With DFT-r2SCAN, we obtain for InGa4N2As3 (space group R3m) a unit cell volume (hexagonal axes) of 568.0 Å³ and a number of atoms in the cell of 30.
Calculations on F6KNaZn2 (space group Fm-3m) with SCAN yield a cell volume V of 514.2 Å³ and a number of formula units Z of 4.
Calculations on ScGaO3 (space group Pm-3m) with DFT-PBE yield a unit cell volume (Z = 1) of 67.59 Å³ and a volume per atom of 13.52 Å³.
With MACE-MPA-0 (machine-learned potential), we obtain for MgZn3O4 (space group P3m1) a unit-cell volume (8 atoms) of 98.79 Å³.
Calculations on ilmenite sodium metaantimonate with MACE-MPA-0+D3(BJ) (machine-learned potential) yield a volume of the unit cell (hexagonal axes) of 386.7 Å³ and a number of formula units Z of 6.
Calculations on Ca3N2 (space group R-3c) with DFT-r2SCAN yield a unit cell volume (hexagonal axes) of 542.7 Å³ and a number of atoms in the cell of 30.
With HISS, we obtain for Co2Ti3W (space group P4/mmm) a conventional cell volume (Z = 1) of 82.80 Å³.
Calculations on BiCa2O6Tl (space group R3) with DFT-r2SCAN yield a cell volume V (hexagonal axes, 30 atoms) of 432.3 Å³.
Calculations on Cs5Cd4As2Te2I3 (space group P4/mmm) with DFT-r2SCAN yield a cell volume V (Z = 1) of 624.3 Å³.
With DFT-PBEsol, we obtain for Al3GaN4 (space group P3m1) a conventional cell volume (16 atoms) of 171.0 Å³.
With SevenNet-l3i5 (machine-learned potential), we obtain for HfLa2MgO6 (space group R-3) a volume of the unit cell (hexagonal axes) of 399.7 Å³, a number of formula units Z of 3 and a volume per atom of 13.32 Å³.
Calculations on Ir5Zn3 (space group Cmmm) with DFT-PBEsol yield a unit cell volume of 221.7 Å³ and a number of formula units Z of 2.
With DFT-PBE, we obtain for C16 RhZr2 a cell volume (Z = 4) of 239.5 Å³ and a volume per atom of 19.96 Å³.
With r2SCAN+rVV10, we obtain for Ba3Zn2Ga4 (space group P-6m2) a cell volume V (Z = 2) of 507.2 Å³ and a volume per atom of 28.18 Å³.
Calculations on LiOsF6 (space group R-3) with DFT-r2SCAN yield a unit-cell volume (hexagonal axes, Z = 3) of 300.7 Å³.
Calculations on Nb2Se6Sr (space group P-31m) with BLYP yield a cell volume V of 276.5 Å³ and a number of atoms in the cell of 9.
Calculations on ErNb4Se8 (space group P63/mmc) with r2SCAN+rVV10 yield a unit cell volume (26 atoms) of 581.6 Å³.
Calculations on As4Ga4HgS (space group R3m) with PET-OMAD-S (machine-learned potential) yield a volume of the unit cell (hexagonal axes, Z = 3) of 694.6 Å³ and a volume per atom of 23.15 Å³.
With DFT-r2SCAN, we obtain for Ba4F3LiN2 (space group C2/m) a cell volume (Z = 2) of 436.8 Å³.
With DFT-PBEsol, we obtain for antifluorite rubidium sulphide (space group Fm-3m) a cell volume V (12 atoms) of 451.5 Å³.
With WC, we obtain for CuTe2Y (space group P-3m1) a unit cell volume of 99.21 Å³, a number of atoms in the cell of 4 and a volume per atom of 24.80 Å³.
With WC, we obtain for MnFe2Ge (space group P4/mmm) a volume of the conventional unit cell of 46.87 Å³, a number of atoms in the cell of 4 and a volume per atom of 11.72 Å³.
Calculations on Na2Te2AsPO10 (space group P1) with DFT-PBEsol yield a volume of the unit cell of 222.8 Å³ and a number of formula units Z of 1.
With DFT-r2SCAN, we obtain for V2TaIr (space group P42/mmc) a unit cell volume of 118.3 Å³, a number of formula units Z of 2 and a volume per atom of 14.78 Å³.